First-principles data

| formula | symmetry | method | calculated DD-RSH-CAM minimum direct gap minus fundamental gap [eV] |
|---|---|---|---|
| β-zirconium oxide phosphate | - | DD-RSH-CAM with spin-orbit coupling | 0.14 |
| Ca2Li3SbO6 | Fddd, orthorhombic | DD-RSH-CAM with spin-orbit coupling | 0.00 |
| AlYCO | P6_3mc, hexagonal | DD-RSH-CAM with spin-orbit coupling | 0.93 |
| Cd2Nb2O7 | Fd-3m | DD-RSH-CAM with spin-orbit coupling | 0.39 |
| GaMg2SbO6 | R3, rhombohedral | DD-RSH-CAM with spin-orbit coupling | 0.18 |
| PtGeS | Pca21 | DD-RSH-CAM with spin-orbit coupling | 0.55 |
| Mg2Ge2O4(O2) | Pmma | DD-RSH-CAM with spin-orbit coupling | 0.07 |
| cubic scandium oxide | Ia-3, cubic | DD-RSH-CAM | 0.00 |